First-principles data

trigonal chromium platinum telluride CrPtTe$_{2}$ [P$\bar{3}$m1, trigonal] | PET-OMat-S (machine-learned potential) | unit cell volume: 87.59 Å³ | number of formula units Z: 1
hexagonal sodium beryllium oxide Na$_{6}$BeO$_{4}$ [P6$_{3}$mc, hexagonal] | r2SCAN+rVV10 | unit cell volume (Z = 2): 252.3 Å³
SnGe2O6 [C2] | MACE-MPA-0 (machine-learned potential) | unit cell volume: 382.4 Å³ | number of atoms in the cell: 18 | volume per atom: 21.24 Å³
Rb2CuTaSe4 [Fddd] | r2SCAN | unit cell volume: 2019 Å³ | number of formula units Z: 8
A-type yttrium oxide [P$\bar{3}$m1, trigonal] | LDA | unit cell volume: 64.23 Å³ | number of formula units Z: 1
monoclinic rhodium germanide Rh$_{5}$Ge [C2/m, monoclinic] | r2SCAN | unit cell volume: 165.8 Å³ | number of formula units Z: 2 | volume per atom: 13.82 Å³
hexagonal Mg-Ag-In compound Mg$_{6}$AgIn [P$\bar{6}$m2, hexagonal] | r2SCAN | unit cell volume (8 atoms): 167.5 Å³ | volume per atom: 20.94 Å³
orthorhombic ordered In$_{0.5}$Al$_{0.5}$P$_{0.5}$Sb$_{0.5}$ [Pmm2, orthorhombic] | PBE | unit cell volume (4 atoms): 111.8 Å³
wurtzite AlP [P63mc] | GFN1-xTB (tight binding) | unit cell volume (4 atoms): 86.01 Å³
orthorhombic silver gold indium telluride AgAuIn$_{2}$Te$_{4}$ [Fmm2, orthorhombic] | r2SCAN | unit cell volume: 1127 Å³ | number of formula units Z: 4 | volume per atom: 35.21 Å³
nickel orthosilicate spinel | PBEsol | unit cell volume (56 atoms): 515.6 Å³ | volume per atom: 9.208 Å³
thortveitite-type scandium disilicate | AM05 | unit cell volume (Z = 2): 252.7 Å³ | volume per atom: 11.49 Å³
orthorhombic La$_{3}$NdTe$_{4}$Cl$_{4}$ [Pmm2, orthorhombic] | PET-OMat-S (machine-learned potential) | unit cell volume (Z = 1): 341.8 Å³ | volume per atom: 28.48 Å³
orthorhombic lithium magnesium hydride Li$_{2}$MgH$_{4}$ [Pbam, orthorhombic] | r2SCAN+rVV10 | unit cell volume (14 atoms): 130.5 Å³ | volume per atom: 9.320 Å³
tetragonal MgTi$_{3}$C$_{2}$N$_{2}$ [I4/mmm, tetragonal] | r2SCAN | unit cell volume (Z = 2): 158.7 Å³
tetragonal Pt-Au compound PtAu$_{8}$ [I4/mmm, tetragonal] | r2SCAN+SOC | unit cell volume (Z = 2): 307.7 Å³
rhombohedral platinum nickel germanide PtNi$_{3}$Ge$_{4}$ [R3, rhombohedral] | LDA | unit cell volume (hexagonal axes): 323.8 Å³ | number of atoms in the cell: 24 | volume per atom: 13.49 Å³
monoclinic Mg-La compound Mg$_{3}$La$_{2}$ [C2/m, monoclinic] | r2SCAN (remark: doubtful: the cells may differ in a second way, such as a distortion that only some of them made, so their differences needn't come from the stated change) | unit cell volume: 286.3 Å³ | number of formula units Z: 2
rhombohedral tantalum iridium oxide TaIr$_{3}$O$_{8}$ [R$\bar{3}$, rhombohedral] | TM | unit cell volume (hexagonal axes): 363.7 Å³ | number of atoms in the cell: 36
HgZnTe2 [Pmc21] | PBEsol | unit cell volume: 248.0 Å³ | number of atoms in the cell: 8
orthorhombic titanium molybdenum boride TiMo$_{2}$B$_{4}$ [Immm, orthorhombic] | rMS-RPBEl | unit cell volume: 134.1 Å³ | number of atoms in the cell: 14
triclinic scandium pyrogermanate [P$\bar{1}$, triclinic] | r2SCAN | unit cell volume (44 atoms): 525.4 Å³
rhombohedral Sr$_{6}$CdSn(BO$_{3}$)$_{6}$ [R$\bar{3}$, rhombohedral] | r2SCANh | unit cell volume (hexagonal axes, Z = 3): 1189 Å³
tetragonal indium [I4/mmm, tetragonal] | AM05 | unit cell volume (2 atoms): 51.82 Å³
orthorhombic Tb-Ni-Al compound TbNiAl$_{4}$ [Cmcm, orthorhombic] | r2SCAN | unit cell volume: 409.4 Å³ | number of atoms in the cell: 24 | volume per atom: 17.06 Å³
CaPtSi3 [I4mm] | r2SCAN | unit cell volume: 175.8 Å³ | number of formula units Z: 2
tetragonal cesium copper carbide CsCuC$_{2}$ [P4$_{2}$/mmc, tetragonal] | r2SCAN+SOC | unit cell volume (Z = 2): 223.8 Å³ | volume per atom: 27.98 Å³
rhombohedral Tl$_{3}$Co(OH)$_{12}$ [R$\bar{3}$, rhombohedral] | r2SCAN+rVV10 | unit cell volume (hexagonal axes, Z = 3): 744.2 Å³
orthorhombic rubidium cadmium antimonide RbCd$_{4}$Sb$_{3}$ [Cmcm, orthorhombic] | r2SCAN+rVV10 | unit cell volume (Z = 4): 989.4 Å³
Ta2NbMo13 [P4/mmm] | PBEsol | unit cell volume (Z = 1): 250.8 Å³
orthorhombic ordered LaPtSi$_{1.5}$Ge$_{0.5}$ [Amm2, orthorhombic] | PET-OMat-S (machine-learned potential) | unit cell volume (16 atoms): 322.3 Å³
Ga2AlPSb2 [P3m1] | PBEsol | unit cell volume: 155.6 Å³ | number of formula units Z: 1 | volume per atom: 25.93 Å³